DFT results

DFT (PBEsol) run on PtSbSe (space group Pmn2₁, no. 31) finished: unit cell volume (6 atoms) = 132.6 Å³
RPBE run on Ba₅Ta₄O₁₅ (space group P3̄m1, no. 164) finished: unit cell volume = 364.3 Å³, number of atoms in the cell = 24
EAM (force field) run on D019 TiAl₃ finished: unit cell volume (Z = 2) = 138.6 Å³, volume per atom = 17.32 Å³
r²SCAN+U run on CeMgF6 (space group R-3) finished: unit cell volume (hexagonal axes, 24 atoms) = 378.2 Å³, volume per atom = 15.76 Å³
DFT (r2SCAN) run on Rb₂PbGe₂Se₄ (space group C2/m, no. 12) finished: unit cell volume (18 atoms) = 540.2 Å³
PET-OMat-S (machine-learned potential) run on SrPb₂Te₃ (space group C2/m, no. 12) finished: unit cell volume = 436.6 Å³, number of formula units Z = 2
MACE-MPA-0+D3(BJ) (machine-learned potential) run on MgGaInO₄ (space group Imma, no. 74) finished: unit cell volume (Z = 4) = 328.4 Å³
DFT (PBE) run on ZrWN2 (space group P-3m1) finished: unit cell volume = 44.62 Å³, number of formula units Z = 1
rMS-RPBEl run on Co2RuSn (space group Fm-3m) finished: unit cell volume = 221.8 Å³, number of atoms in the cell = 16
DFT (r2SCAN) run on RhCo5Al6 (space group P4/mmm) finished: unit cell volume (Z = 1) = 139.0 Å³, volume per atom = 11.59 Å³
DFT (r2SCAN) run on Sr₂Zn₄Ga₃Sn (space group P4̄m2, no. 115) finished: unit cell volume = 211.7 Å³, number of formula units Z = 1
DFT (r2SCAN) run on ScAl₅N₅ (space group P3m1, no. 156) finished: unit cell volume = 501.6 Å³, number of formula units Z = 4